DFT results

* ordered Sn0.25Ge0.75O2 in No. 71, Sb atom occupying a Ge lattice site (Sb_Ge), 4f (0.25, 0.5, 0), growth limit minimizing the defect's ΔHf: r2SCAN with HSE06 band edges (remark: further charges may be stable) formation energy with Fermi level at valence band top (charge +1) -2.46 eV, formation energy with Fermi level at valence band top (charge 0) 0.80 eV
* ZrN (100) covered by TaC (100): r2SCAN+rVV10 work of separation 3.86 J/m², shortest distance across 2.23 Å, contact potential 1.53 eV
* BaMoCoP2 in No. 119: r²SCAN (remark: metallic, and in good metals electrons carry most of the heat) bulk over shear modulus 2.14, longitudinal sound speed 4.86 km/s, transverse sound speed 2.61 km/s, mean sound speed 2.91 km/s, Debye temperature 320 K, minimum lattice thermal conductivity 0.76 W/(m K)
* Sr2CeO4 in Pbam, (110) surface, ending in Sr over O, from the bulk band edges: HSE06 surface ionization energy 4.58 eV
* Ba7Zr(BO3)6 in No. 148, Be atom occupying a B lattice site (Be_B): r2SCAN with HSE06 band edges transition level above valence band (+1/0) 0.47 eV, transition level below conduction band (+1/0) 5.27 eV, transition level above valence band (0/-1) 1.33 eV, transition level below conduction band (0/-1) 4.41 eV
* LaYAlSi in No. 38: r²SCAN elastic constant (C11) 127 GPa, elastic constant (C12) 38.7 GPa, elastic constant (C13) 30.2 GPa, elastic constant (C22) 111 GPa, elastic constant (C23) 43.5 GPa, elastic constant (C33) 133 GPa
* SrSn2GeBr8 in No. 10: r2SCAN+rVV10 shifted to the HSE06 gap refractive index at long wavelengths 2.25, electronic permittivity 5.05, refractive index at 589 nm 2.43, birefringence at long wavelengths 0.044, birefringence at 589 nm 0.100, onset of direct absorption at 1 per μm 2.95 eV
* Ti3Fe2Ag in No. 123: r²SCAN Neel temperature 783 K, mean field temperature 1020 K, Curie Weiss temperature 970 K